With r2SCAN, we obtain for GaAlB2P4 (space group Pm) a lowest Γ-point phonon frequency excluding acoustic modes (imaginary reported as negative) of 96.78 1/cm.
Calculations on CdGaAlSSe3 (space group P1) (+2% biaxial strain in the (001) plane, other dimensions held) with HSE06 yield a lowest Γ-point phonon frequency excluding acoustic modes (imaginary reported as negative) of 66.05 1/cm.
With r2SCAN, we obtain for MgNbZnNi (space group F-43m) an EPC constant λ of 0.680 and an electron mean free path at 300 K of 2.438 nm.
Calculations on YSc2InN (space group P4/mmm) with PBEsol yield a computed VBM–CBM gap of 0.0 eV.
Calculations on orthorhombic GaPd2Sr2 (space group Immm) with r2SCAN yield a mean Sr Bader volume of 20.4 Å³, a mean Pd Bader volume of 28.1 Å³ and a mean Ga Bader volume of 24.5 Å³.
With r2SCAN+SOC, we obtain for rhombohedral Y3La2(10-11) surface (space group R-3m) (9.3 Å slab) a mean density of states in a window of roughly ±0.2 eV centred on EF of 1.678 states/eV per atom.
Calculations on hexagonal AuMn4GeN2 (space group P-6m2) with r2SCAN yield a g(EF) of 0.32 per eV per atom.
With RPA@r2SCAN, we obtain for FeGaIn (space group Pmmm) (remark: doubtful: it includes the strain energy of another functional's geometry) a formation energy per atom of 0.0 eV/atom.
Calculations on tetragonal AuHf(1 1 0) surface (space group P4/nmm) with r2SCAN yield a surface energy γ of 1.6 J m⁻².
With HSE06, we obtain for Ca2H3I (space group P-3m1) a computed minimum direct band gap of 3.17 eV, a computed Eg^SOC of 2.37 eV and a computed direct gap Eg,dir with spin-orbit coupling included of 3.17 eV.
Calculations on Zn2AuGaTe4 (space group I-42m) with r2SCAN and r2SCAN+rVV10 yield a static dielectric constant of 13.
With r2SCAN+rVV10, we obtain for barium titanate (110) (P4mm) covered by hafnium oxide (110) (Pca2_1) an interfacial work of separation of 2.04 J m⁻², a shortest interfacial contact distance of 1.94 angstrom and an interface dipole potential of 0.778 eV.